Simulation summary

We ran r²SCAN+U on FeMnLiO<sub>4</sub> (Imma) and found that its average on-site force constant of Li is 67 N/m, its average on-site force constant of Mn is 443 N/m, its average on-site force constant of Fe is 254 N/m and its average on-site force constant of O is 217 N/m.
When CaAg2Ga4 (C2/m) is calculated with r2SCAN meta-GGA, the L* is 85, the CIELAB a* is 1, the CIELAB yellow-blue coordinate b* is 0.00 and the colour coordinate C* (CIELAB) is 1.
We ran r²SCAN + spin-orbit coupling on n-type carriers in calcium ferrite-type Al<sub>2</sub>CaO<sub>4</sub> and found that its 300 K Seebeck coefficient when doped to 1e+18 carriers per cubic centimeter is -507 μV K⁻¹, its 300 K Seebeck coefficient when doped to 1e+19 carriers per cubic centimeter is -311 μV K⁻¹, its 300 K Seebeck coefficient when doped to 1e+20 carriers per cubic centimeter is -135 μV K⁻¹ and its 300 K Seebeck coefficient when doped to 1e+21 carriers per cubic centimeter is -36 μV K⁻¹.
We ran WC on AlAgV<sub>4</sub>C<sub>2</sub> (P-6m2) and found that its density of states N(E) averaged over approximately E<sub>F</sub> ± 0.2 eV is 0.549 states/eV per atom.